Calculated properties

1. In2NP (space group P-4m2, no. 115): TPSS unit cell volume (4 atoms) 82.59 Å³
2. zinc-blende GaSb (space group F-43m): GGA-PBEsol volume of the conventional unit cell (8 atoms) 228.4 Å³